DFT results

Compound; Space group; Theory; Result
Ta2MnCo; Fm-3m; r2SCAN; "ωp 3.94 eV; RMS Fermi velocity 5.23 ×10⁵ m/s; ρλ 17.7 ×10⁻¹⁶ Ω m²; degree of transport spin polarisation -4 %"
La5Co2Ag2; Cmce; r2SCAN; "ωp 2.18 eV; RMS Fermi velocity 2.48 ×10⁵ m/s; ρλ 27.6 ×10⁻¹⁶ Ω m²; minimum plasma frequency 2.13 eV; maximum Drude plasma frequency 2.27 eV; resistivity × MFP along the best axis 25.7 ×10⁻¹⁶ Ω m²"
SnGa3Ni4Ca2; P-4m2, tetragonal; r2SCAN; "ωp 4.33 eV; RMS Fermi velocity 4.85 ×10⁵ m/s; ρλ 13.4 ×10⁻¹⁶ Ω m²; minimum plasma frequency 3.23 eV; maximum Drude plasma frequency 4.78 eV; resistivity × MFP along the best axis 10.8 ×10⁻¹⁶ Ω m²"
Ga3Pt2Y; C2/m, monoclinic; r2SCAN; "ωp 3.64 eV; RMS Fermi velocity 4.66 ×10⁵ m/s; ρλ 19.6 ×10⁻¹⁶ Ω m²; minimum plasma frequency 2.36 eV; maximum Drude plasma frequency 5.15 eV; resistivity × MFP along the best axis 10.6 ×10⁻¹⁶ Ω m²"
Ca6Au5Zn; Immm; r2SCAN; "ωp 5.53 eV; RMS Fermi velocity 6.38 ×10⁵ m/s; ρλ 11.5 ×10⁻¹⁶ Ω m²; minimum plasma frequency 5.13 eV; maximum Drude plasma frequency 5.84 eV; resistivity × MFP along the best axis 10.2 ×10⁻¹⁶ Ω m²"
Cr4CoTe8; P-3m1, trigonal; r2SCAN; "ωp 2.01 eV; RMS Fermi velocity 3.52 ×10⁵ m/s; ρλ 45.5 ×10⁻¹⁶ Ω m²; minimum plasma frequency 1.78 eV; maximum Drude plasma frequency 2.11 eV; resistivity × MFP along the best axis 41.6 ×10⁻¹⁶ Ω m²"
Au6ScCa5; Cmmm, orthorhombic; r2SCAN; "ωp 5.23 eV; RMS Fermi velocity 6.11 ×10⁵ m/s; ρλ 11.7 ×10⁻¹⁶ Ω m²; minimum plasma frequency 4.81 eV; maximum Drude plasma frequency 5.53 eV; resistivity × MFP along the best axis 10.4 ×10⁻¹⁶ Ω m²"
Co2NdGe2; I4/mmm, tetragonal; r2SCAN; "ωp 3.36 eV; RMS Fermi velocity 3.59 ×10⁵ m/s; ρλ 16.7 ×10⁻¹⁶ Ω m²; minimum plasma frequency 3.05 eV; maximum Drude plasma frequency 3.89 eV; resistivity × MFP along the best axis 13.0 ×10⁻¹⁶ Ω m²"
InPtBa4; P21/m, monoclinic; r2SCAN; "ωp 1.94 eV; RMS Fermi velocity 2.63 ×10⁵ m/s; ρλ 36.5 ×10⁻¹⁶ Ω m²; minimum plasma frequency 1.77 eV; maximum Drude plasma frequency 2.13 eV; resistivity × MFP along the best axis 29.8 ×10⁻¹⁶ Ω m²"
V3CSb; Cmcm, orthorhombic; r2SCAN; "ωp 2.31 eV; RMS Fermi velocity 2.19 ×10⁵ m/s; ρλ 22.1 ×10⁻¹⁶ Ω m²; minimum plasma frequency 1.19 eV; maximum Drude plasma frequency 3.48 eV; resistivity × MFP along the best axis 10.1 ×10⁻¹⁶ Ω m²"
V2TaB4; Immm, orthorhombic; r2SCAN; "ωp 4.87 eV; RMS Fermi velocity 4.78 ×10⁵ m/s; ρλ 10.5 ×10⁻¹⁶ Ω m²; minimum plasma frequency 4.56 eV; maximum Drude plasma frequency 5.27 eV; resistivity × MFP along the best axis 8.54 ×10⁻¹⁶ Ω m²"
ScNi2Ac3O9; P-3m1, trigonal; r2SCAN+U; "ωp 0.84 eV; RMS Fermi velocity 2.64 ×10⁵ m/s; ρλ 203 ×10⁻¹⁶ Ω m²; minimum plasma frequency 0.68 eV; maximum Drude plasma frequency 0.91 eV; resistivity × MFP along the best axis 176 ×10⁻¹⁶ Ω m²"
In3Au8Ca; R3m, rhombohedral; r2SCAN; "ωp 4.54 eV; RMS Fermi velocity 5.33 ×10⁵ m/s; ρλ 14.8 ×10⁻¹⁶ Ω m²; minimum plasma frequency 4.46 eV; maximum Drude plasma frequency 4.59 eV; resistivity × MFP along the best axis 14.3 ×10⁻¹⁶ Ω m²"
Ga2InPt; Cmcm, orthorhombic; r2SCAN; "ωp 5.49 eV; RMS Fermi velocity 9.20 ×10⁵ m/s; ρλ 15.8 ×10⁻¹⁶ Ω m²; minimum plasma frequency 4.87 eV; maximum Drude plasma frequency 6.14 eV; resistivity × MFP along the best axis 12.9 ×10⁻¹⁶ Ω m²"
Al2Ir2Ca; P4/mbm, tetragonal; r2SCAN; "ωp 4.74 eV; RMS Fermi velocity 7.46 ×10⁵ m/s; ρλ 16.8 ×10⁻¹⁶ Ω m²; minimum plasma frequency 4.65 eV; maximum Drude plasma frequency 4.91 eV; resistivity × MFP along the best axis 14.4 ×10⁻¹⁶ Ω m²"
SnPd7Si2; I4/mmm, tetragonal; r2SCAN; "ωp 5.38 eV; RMS Fermi velocity 7.70 ×10⁵ m/s; ρλ 13.7 ×10⁻¹⁶ Ω m²; minimum plasma frequency 5.26 eV; maximum Drude plasma frequency 5.62 eV; resistivity × MFP along the best axis 12.0 ×10⁻¹⁶ Ω m²"